Calculated properties

| formula | space group | method | result |
|---|---|---|---|
| Mg8Ag2In | Imm2 | r²SCAN+D3(BJ) | volume of the unit cell (22 atoms) 452.4 Å³; volume per atom 20.56 Å³ |
| AlCsI₄ | #141 | r²SCAN+rVV10 | cell volume (24 atoms) 1257 Å³ |
| LiCs₂SbCl₆ | #225 | r2SCAN | cell volume V (Z = 4) 1166 Å³ |
| SnOsVLi | #216 | PET-MAD-S 1.6 (machine-learned potential) | volume of the conventional unit cell (16 atoms) 237.7 Å³; volume per atom 14.86 Å³ |
| Ti₂K₂Sb₂O | #139 | r2SCAN | conventional cell volume 337.3 Å³; number of atoms in the cell 14 |
| Sc₂KF₇ | #65 | PBEsol | unit cell volume (Z = 2) 277.9 Å³ |
| In₂NaAgS₄ | #121 | HSE06 | cell volume (16 atoms) 409.8 Å³; volume per atom 25.62 Å³ |
| Mo₂S₃ | #11 | vdW-DF2 | unit cell volume 185.0 Å³; number of atoms in the cell 10; volume per atom 18.50 Å³ |